C2H6BiN9OS [P-1] by r2SCAN+rVV10 -> B/G 1.89, speed of sound (longitudinal) 3.71 km/s, shear sound velocity 2.07 km/s, mean sound speed 2.30 km/s, Debye characteristic temperature 305 K, minimum lattice thermal conductivity 0.87 W/(m·K)
BaAlF5 [P212121] by DFT (r2SCAN) -> B/G 1.65, speed of sound (longitudinal) 4.28 km/s, shear sound velocity 2.48 km/s, mean sound speed 2.75 km/s, Debye characteristic temperature 345 K, minimum lattice thermal conductivity 0.91 W/(m·K)
C6H14Cl3N2NaO8 [P-1] by r2SCAN+rVV10 -> B/G 3.05, speed of sound (longitudinal) 4.09 km/s, shear sound velocity 1.96 km/s, mean sound speed 2.20 km/s, Debye characteristic temperature 300 K, minimum lattice thermal conductivity 0.93 W/(m·K)
MgAgSn2 [P4/mmm] by DFT (r2SCAN) (remark: metallic, and in good metals electrons carry most of the heat) -> B/G 5.43, speed of sound (longitudinal) 3.30 km/s, shear sound velocity 1.27 km/s, mean sound speed 1.44 km/s, Debye characteristic temperature 152 K, minimum lattice thermal conductivity 0.41 W/(m·K)